Simulation summary

r2SCAN+rVV10 run on BiAl2Sb(101) slab in I-42d, No. 122, terminated by a half-occupied layer of Bi, with Al beneath, from the bulk band edges finished: surface ionization energy = 4.5 eV
DFT (r2SCAN) run on pseudocubic Si3P4(100) slab in P-43m, No. 215 finished: surface ionization energy = 5.3 eV
DFT (PBEsol) run on ordered In2SSe1.5Te0.5, nanosheet (remark: doubtful) finished: ionization energy = 5.8 eV
HISS run on Ba2OHI(100) slab in C2/m, No. 12, d_slab = 12.2 Å finished: surface ionization energy = 5.6 eV
DFT (r2SCAN) run on ordered Cd0.2Zn0.8S(210) slab in I-4, No. 82 finished: surface ionization energy = 6.3 eV
hybrid DFT (HSE06) run on Y2CaO4(101) slab in Pnma, No. 62, terminated by O (out of YO), with O, Y (out of YO) and Ca beneath, from the bulk band edges finished: surface ionization energy = 6.6 eV
hybrid DFT (HSE06) run on MgCd2O3 in Cmc21, (100) surface, 10.5 Å film finished: surface ionization energy = 6.5 eV
hybrid DFT (HSE06) run on barium gadolinium niobate double perovskite(110) slab in I4/m, No. 87, O-terminated, with GdNbO2 beneath, from the bulk band edges finished: surface ionization energy = 6.3 eV
mBEEF run on ordered In0.2Ga0.8P(100) slab in I-4m2, No. 119, d_slab = 7.8 Å finished: surface ionization energy = 5.7 eV
DFT (r2SCAN) run on Ti2PbO6(010) slab in C2/m, No. 12, Ti2PbO6-terminated, with Ti2PbO6 beneath, from the bulk band edges finished: surface ionization energy = 7.3 eV
hybrid DFT (HSE06) run on TcCs2F6(01-11) slab in P-3m1, No. 164, terminated by 2 F, with F beneath, from the bulk band edges finished: surface ionization energy = 7.5 eV
HISS+SOC run on NbAgRb2S4(010) slab in Fddd, No. 70, d_slab = 6.8 Å finished: surface ionization energy = 5.7 eV
DFT (PBEsol) run on ZnTe (zinc telluride) in P6422, No. 181, (11-20)-oriented surface, d_slab = 11.4 Å finished: surface ionization energy = 4.7 eV [measured: ZnTe (cubic): surface ionisation energy = 5.76 eV (298 K, photoelectric threshold)]
DFT (PBEsol) run on MgCd3Se3Te in P3m1, (11-20) surface, 4.4 Å film finished: surface ionization energy = 5.9 eV
DFT (r2SCAN) run on LuAlO3 (lutetium orthoaluminate) in Imma, No. 74, (130)-oriented surface, terminated by a half-occupied layer of LuO, with O beneath, from the bulk band edges finished: surface ionization energy = 6.4 eV
hybrid DFT (HSE06) run on GaInS3(010) slab in Cmc21, No. 36, S-terminated, with S and Ga beneath, from the bulk band edges finished: surface ionization energy = 7.3 eV